compound; space group; functional; remark; result
TaV4N5; P-6m2; PET-OMat-S (machine-learned potential); -; "cell volume 91.24 Å³; number of formula units Z 1"
Sc4Ga3N7; R3m; HSE06 hybrid DFT; -; "conventional cell volume (hexagonal axes) 438.9 Å³; number of formula units Z 3; volume per atom 10.45 Å³"
ordered AlP0.4As0.4Sb0.2; R3m; r2SCAN meta-GGA; -; "cell volume V (hexagonal axes) 693.5 Å³; number of atoms in the cell 30"
Ga3P2As; P-4m2; DFT (PBEsol); -; unit cell volume (12 atoms) 250.9 Å³
Ga4NP2As; Pm; DFT (PBEsol); -; "conventional cell volume (Z = 1) 145.3 Å³; volume per atom 18.16 Å³"
ZnHg3S2Se2; C2; DFT (PBEsol); -; volume of the conventional unit cell (16 atoms) 406.4 Å³
perovskite RbUO3; -; PBEsol+U; -; cell volume V (5 atoms) 81.14 Å³
YB4; P4/mbm; r2SCAN+D4; -; "unit cell volume 200.8 Å³; number of atoms in the cell 20"
Co2NiGe2; R3m; DFT-LDA; -; volume of the conventional unit cell (hexagonal axes, Z = 3) 170.7 Å³
NbF5; I4/m; PBE+D3(BJ); -; "cell volume V (Z = 2) 181.9 Å³; volume per atom 15.16 Å³"
LuHfZr2N; P4/mmm; mBEEF; -; "cell volume V 95.76 Å³; number of formula units Z 1"
Ti4Pd3Pt; Pmmm; r2SCAN meta-GGA; -; "cell volume V 125.6 Å³; number of formula units Z 1"
K2GeSe3; P-1; r2SCAN meta-GGA; -; volume of the conventional unit cell (12 atoms) 383.2 Å³
MgCdZr2Zn2; Imma; SevenNet-l3i5 (machine-learned potential); doubtful: it relaxed to a cell whose proportions differ from the given one's by over 8%; "conventional cell volume 479.5 Å³; number of formula units Z 4"
Na6Ge2O7; P-421m; r2SCAN meta-GGA; -; "cell volume (30 atoms) 409.5 Å³; volume per atom 13.65 Å³"
Zn2NiO4; P4122; r2SCAN+U; -; "conventional cell volume 280.3 Å³; number of formula units Z 4; volume per atom 10.01 Å³"
BeGeAs2; I-42d; PBEsol+D3(BJ); -; unit-cell volume (16 atoms) 305.8 Å³
Ru2Pt7; P-31m; r2SCAN+rVV10; -; "cell volume V 132.5 Å³; number of formula units Z 1; volume per atom 14.73 Å³"
Al3N2P; P3m1; DFT (PBE); -; cell volume (Z = 1) 81.33 Å³
CsGaSeTe; Pmm2; DFT (PBE); -; "conventional cell volume 158.8 Å³; number of atoms in the cell 4; volume per atom 39.69 Å³"
NaCdAs; P63mc; r2SCAN+rVV10; -; "conventional cell volume 130.7 Å³; number of formula units Z 2"
GdOs2B2; Fddd; r2SCAN meta-GGA; -; "unit cell volume 588.0 Å³; number of formula units Z 8"
RuPt2PdSi4; Pm; SevenNet-l3i5 (machine-learned potential); -; "volume of the unit cell 120.3 Å³; number of atoms in the cell 8"
NbIrSn; F-43m; optB86b-vdW; -; "volume of the conventional unit cell (12 atoms) 238.5 Å³; volume per atom 19.88 Å³"
KBe2GaCl6; C2/c; r2SCAN+rVV10; -; "cell volume V 919.6 Å³; number of formula units Z 4"
RbMnTiCl6; C2/c; r2SCAN+U+rVV10; -; "unit cell volume 1038 Å³; number of formula units Z 4"
MgNi9O10; P-1; r2SCAN+U; -; "volume of the conventional unit cell 183.2 Å³; number of formula units Z 1; volume per atom 9.160 Å³"
Y3Co2Zn; P4/mmm; DFT (PBEsol); -; "unit cell volume (Z = 1) 115.2 Å³; volume per atom 19.20 Å³"
Zn6S5Se; P3m1; Stillinger-Weber (force field); -; unit cell volume (Z = 1) 243.9 Å³
KScTi2O6; Pmc21; r2SCAN+U; -; "cell volume 221.2 Å³; number of atoms in the cell 20"
Na6TeO6; P21/c; r2SCAN meta-GGA; -; cell volume V (Z = 2) 335.7 Å³
ZrV2CrC4; R3m; MACE-MPA-0 (machine-learned potential); -; "unit cell volume (hexagonal axes) 232.7 Å³; number of atoms in the cell 24; volume per atom 9.697 Å³"